| formula | space group | method | remark | net magnetic moment [μB/formula unit] |
|---|---|---|---|---|
| TiMn2Al | P4/mmm | TM | doubtful; other calculations of this phase find no net moment | 2.95 |
| Mo3CoB3 | Cmcm | DFT (r2SCAN) | - | 0.00 |
| MnPtPd2Co4 | Pmmm | LDA (VWN) | another spin order may be lower | 11.17 |
| Ni2FeTaO6 | R3 | r2SCAN+U | - | 0.00 |
| LaAgCoGe2 | I-4m2 | DFT-PBEsol | another spin order may be lower | 1.28 |
| MoCrSb4 | P2 | DFT-PBE | - | 0.00 |
| AgAuSe | Pnma | r2SCAN+rVV10 | - | 0.00 |
| CaNi2Si2 | I4/mmm | DFT (r2SCAN) | - | 0.00 |
| SrSnSe2 | C2/c | r2SCAN+rVV10 | - | 0.00 |
| MgAl2Ge2 | P-3m1 | DFT (r2SCAN) | - | 0.00 |
| NaLi2Sb | Fm-3m | hybrid DFT (HSE06) | - | 0.00 |
| HfGaSb | P4/nmm | r2SCAN+rVV10 | - | 0.00 |
| AgBiTeSe | R3m | HSE06+D3 | - | 0.00 |
| MnRh2In4 | P4/mmm | r2SCAN+rVV10 | - | 0.00 |
| Bi2CdO4 | C2/m | r2SCAN+D4 | - | 0.00 |
| Pd6B | Fddd | DFT (r2SCAN) | - | 0.00 |